Computed values

| Compound | Space group | Case | Theory | Remark | Result |
|---|---|---|---|---|---|
| tetragonal Sr2Cu2SeSF2 | No. 99 | - | r²SCAN | signs depend on the cell's orientation | d15 3.5 pC/N; d31 0.7 pC/N; d33 0.1 pC/N |
| orthorhombic dicalcium aluminate | No. 46 | palladium incorporated on the calcium sublattice (Pd_Ca), dopant: Pd, 25% | LAK | - | total spin magnetic moment of the cell 2 μ_B; maximum atom-resolved spin moment 1.350 μ_B |